DFT results

1. face-centered cubic niobium metal: GGA-PBEsol volume of the conventional unit cell 72.58 Å³, number of atoms in the cell 4
2. ScGaS3 (P31c): r²SCAN+rVV10 volume of the conventional unit cell 1535 Å³, number of atoms in the cell 70, volume per atom 21.93 Å³
3. elemental tin (P63/mmc): SevenNet-0 (machine-learned potential) volume of the conventional unit cell (8 atoms) 293.2 Å³, volume per atom 36.65 Å³
4. CaSnSb2O8 (Cmmm): r2SCAN meta-GGA volume of the conventional unit cell (24 atoms) 298.6 Å³
5. PbPdPt2O6 (Cmmm): r2SCAN meta-GGA volume of the conventional unit cell 249.4 Å³, number of atoms in the cell 20, volume per atom 12.47 Å³
6. LaYCu2O4 (P-3m1): DFT-LDA volume of the conventional unit cell 127.9 Å³, number of atoms in the cell 8, volume per atom 15.99 Å³
7. FeCo4Ni (P4/mmm): r2SCAN meta-GGA volume of the conventional unit cell 66.18 Å³, number of atoms in the cell 6
8. Hf2PtNiSi2 (R3m): PET-OMat-S (machine-learned potential) volume of the conventional unit cell (hexagonal axes, 18 atoms) 314.1 Å³
9. Ag3Cu3Sn2 (P-6m2): r2SCAN meta-GGA volume of the conventional unit cell (Z = 1) 132.7 Å³, volume per atom 16.59 Å³
10. C6H6AgNO2 (P21/c): r²SCAN+rVV10 volume of the conventional unit cell 618.9 Å³, number of atoms in the cell 64, volume per atom 9.670 Å³
11. ZrSiC2 (Cm): PET-OMat-S (machine-learned potential) volume of the conventional unit cell (40 atoms) 491.5 Å³
12. TaAu4 (I4/m): AM05 volume of the conventional unit cell 168.0 Å³, number of formula units Z 2, volume per atom 16.80 Å³
13. Ba2Bi (I4/mmm): GGA-PBEsol volume of the conventional unit cell (Z = 4) 515.3 Å³
14. Y2Cu7Zn3 (P2/m): r2SCAN meta-GGA volume of the conventional unit cell 181.1 Å³, number of atoms in the cell 12
15. SrHfV2WO11 (Cc): r2SCAN meta-GGA volume of the conventional unit cell 953.6 Å³, number of atoms in the cell 64
16. mercury(II) sulfate (Pmn21): SevenNet-l3i5 (machine-learned potential) volume of the conventional unit cell 164.3 Å³, number of formula units Z 2
17. lanthanum hafnium oxide pyrochlore: r2SCAN meta-GGA volume of the conventional unit cell 1249 Å³, number of formula units Z 8
18. ZrNb (R-3m): GGA-PBE volume of the conventional unit cell (hexagonal axes, 6 atoms) 124.3 Å³
19. Li2AgBi (F-43m): r2SCAN meta-GGA volume of the conventional unit cell (16 atoms) 311.8 Å³
20. Ba2AlSi3 (Cm): optB86b-vdW volume of the conventional unit cell (12 atoms) 310.8 Å³
21. MnZnTe2 (Cm): MACE-MPA-0 (machine-learned potential) volume of the conventional unit cell 251.2 Å³, number of formula units Z 2, volume per atom 31.40 Å³
22. disodium telluride (Fm-3m): GGA-PBEsol volume of the conventional unit cell (12 atoms) 381.8 Å³
23. Al4PAs2Sb (R3m): GFN1-xTB (tight binding) volume of the conventional unit cell (hexagonal axes) 535.9 Å³, number of formula units Z 3
24. Li3SrMnN3 (R-3): r2SCAN meta-GGA volume of the conventional unit cell (hexagonal axes, 48 atoms) 556.8 Å³, volume per atom 11.60 Å³